Calculated properties

pyrochlore La2Ti2O7 in Fd-3m
functional: r2SCAN
cell volume: 1133 Å³
number of formula units Z: 8

FeNiP in P21/m
functional: r2SCAN
cell volume: 202.9 Å³
number of formula units Z: 6

GST124 in R3m, rhombohedral
functional: r2SCAN+rVV10
cell volume (hexagonal axes): 654.7 Å³
number of formula units Z: 3
volume per atom: 31.18 Å³

cubic Rb2SiF6 in Fm-3m
functional: PBE
cell volume (Z = 4): 644.6 Å³

Zr6ON2 in Pnnm, orthorhombic
functional: r2SCAN
cell volume: 290.0 Å³
number of formula units Z: 2

SnGeSi2Se8 in P3, trigonal
functional: PBE
cell volume: 461.6 Å³
number of formula units Z: 1

GaBr2I in C2/m, monoclinic
functional: LDA
cell volume: 544.4 Å³
number of formula units Z: 4
volume per atom: 34.02 Å³

LaTeBr in Pnma
functional: MACE-MPA-0 (machine-learned potential)
cell volume (12 atoms): 367.5 Å³
volume per atom: 30.63 Å³